* monoclinic S2 Te1 Zn3 [Cc]: r2SCAN (remark: signs depend on the cell's orientation) ionic contribution to the electro-optic coefficient r33 0.48 pm/V, ionic contribution to the electro-optic coefficient r11 -0.32 pm/V, ionic contribution to the electro-optic coefficient r62 0.23 pm/V, ionic contribution to the electro-optic coefficient r21 0.21 pm/V, ionic contribution to the electro-optic coefficient r42 -0.23 pm/V, ionic contribution to the electro-optic coefficient r51 -0.20 pm/V
* CdZnTe2 [R3m]: r2SCAN and r2SCAN+rVV10 (remark: signs depend on the cell's orientation) ionic contribution to the electro-optic coefficient r33 -0.35 pm/V, ionic contribution to the electro-optic coefficient r22 0.37 pm/V, ionic contribution to the electro-optic coefficient r51 0.34 pm/V, ionic contribution to the electro-optic coefficient r13 0.12 pm/V